DFT results

Task: estimate the HSE06+D3(BJ) result for Hf3Te2 [No. 139].
Answer: DOS within ~0.2 eV of EF 0.299 states/eV per atom

Task: estimate the PBEsol result for CuSi [No. 216].
Answer: DOS within ~0.2 eV of EF 0.603 states/eV per atom, Fermi velocity averaged over the Fermi surface 8.999 10⁵ m/s and relative energy vs. the Immm polymorph 650.5 meV atom⁻¹